Simulation summary

KPrO2 [R-3m] / DFT-r2SCAN / mean Bader basin volume (K) 19.7 Å³ / mean Bader basin volume (Pr) 18.1 Å³ / mean Bader basin volume (O) 17.4 Å³
NiZrO3 [Cmcm] / r²SCAN+U / energy of formation -2.7 eV per atom
TiV3 [Cmcm] / r²SCAN+SOC / spin magnetisation 0.27 T
La2Zn4GeSi3 [P-4m2] / DFT-r2SCAN / mean Bader basin volume (La) 22.2 Å³ / mean Bader basin volume (Zn) 15.4 Å³ / mean Bader basin volume (Ge) 20.6 Å³ / mean Bader basin volume (Si) 21.5 Å³
Cu3In [Pm-3m] / DFT-r2SCAN / density of states within about 0.2 eV of the Fermi level 0.279 states/eV per atom / mean Fermi velocity 11.81 10⁵ m/s / shear modulus (Hill average) 40.47 GPa / Young's modulus (Hill average) 110.0 GPa / elastic constant C11 152.5 GPa / elastic constant C12 118.4 GPa
BaBe8As6 [R-3] / DFT-r2SCAN / nearest neighbours (Be–As) 2.18 Å / nearest neighbours (Ba–Be) 3.24 Å
La2O3-BaO-Al2O3-TiO2 glass (35.6 mol% BaO, 16.3 mol% TiO2 and 12.6 mol% Al2O3, balance La2O3) / r²SCAN with HSE06's shift (remark: a learned potential made the glass) / calculated Tauc gap 4.851 eV / refractive index at 633 nm 1.964
PtSeS/PtSe2 van der Waals heterostructure / r²SCAN+rVV10 with HSE06 band edges / electron barrier from the lower sheet into the upper -0.366 eV
NaNbOBr4 [C2] / r²SCAN+rVV10 / layer thickness between outermost nuclei 3.91 Å / layer spacing in the crystal 6.36 Å / shortest contact between layers 3.79 Å
La2S3 [Pnma], electrons / HSE06+SOC / highest power factor over relaxation time (300 K) 2.7 ×10¹⁰ W/(m K² s) / highest power factor over relaxation time (600 K) 7.3 ×10¹⁰ W/(m K² s) / highest power factor over relaxation time (900 K) 12 ×10¹⁰ W/(m K² s)
Bi2FePdO6 [P1] / r²SCAN+U+rVV10 / energy of formation -1.3 eV per atom
GaGeTe/InSe van der Waals heterostructure / r²SCAN+rVV10 with HSE06 band edges (remark: this method failed a lab check: barrier for holes) / hole barrier from the lower sheet into the upper -1.06 eV
Cu2NiAsO6 [C2/c] / r²SCAN+U / electrons per atom (filled shells, Cu 3d) 9.2 / band centre from the valence band top (filled shells, Cu 3d) -3.26 eV / electrons per atom (filled shells, Ni 3d) 8.1 / band centre from the valence band top (filled shells, Ni 3d) -3.34 eV / electrons per atom (filled shells, As 4s) 0.7 / band centre from the valence band top (filled shells, As 4s) -9.44 eV
ScMgHfZr3 [P2_1/m] / DFT-r2SCAN / electrons per atom (filled shells, Sc 3d) 1.8 / band centre from the Fermi level (filled shells, Sc 3d) -1.03 eV / electrons per atom (filled shells, Hf 5d) 3.1 / band centre from the Fermi level (filled shells, Hf 5d) -1.45 eV / electrons per atom (filled shells, Zr 4d) 3.2 / band centre from the Fermi level (filled shells, Zr 4d) -1.43 eV
calcite-type scandium borate / DFT-r2SCAN / compliances at 0 K (S11 + S12) 2.77 1/TPa / compliances at 0 K (S13) -1.44 1/TPa / compliances at 0 K (S33) 6.26 1/TPa
Al2O3-SiO2-Bi2O3 glass (30.5 mol% SiO2 and 12.7 mol% Bi2O3, balance Al2O3) / r²SCAN+rVV10 (remark: a learned potential made the glass) / mean Born charge (Al) 2.80 e / mean Born charge (Bi) 3.89 e / mean Born charge (O) -1.92 e / mean Born charge (Si) 3.20 e